Calculations on an In0.25Al0.4375Ga0.3125N/InxAl1−xN (x = 0.3125) heterostructure, pseudomorphic on ZnO(10−10) with HSE06+SOC yield a theoretical band gap of In0.25Al0.4375Ga0.3125N of 2.941 eV and a theoretical band gap of In0.3125Al0.6875N of 2.990 eV.
Calculations on a Si1−xGex (x = 0.4375)/Si1−xSnx (x = 0.09375) heterostructure, pseudomorphic on Si0.75Ge0.25(110) with HSE06+SOC yield a theoretical band gap of Si0.5625Ge0.4375 of 0.911 eV.